{"formula": "orthorhombic AgBiSCl2", "sg": "Cmcm", "xc": "r²SCAN", "unit-cell volume (Z = 4) [Å³]": 485.6}